According to r2SCAN shifted to the HSE06 gap, monoclinic HfO7Rb2Si2 (#11) has a principal refractive index at 589 nm (29° from a) of 1.68, a nb(589 nm) of 1.71 and a n (λ = 589 nm, E at 46° to c) of 1.72.
At the r2SCAN and r2SCAN+rVV10 level, rhombohedral Bi2Se6Sn3 (#166) shows a static dielectric constant ε0 of 257.0.